- hexagonal BiCo$_{4}$In [P-6m2]: SCAN (remark: another spin order may be lower) net moment per formula unit 5.09 μB
- Yb2HgO4 [C2/m]: r²SCAN net moment per formula unit 0.00 μB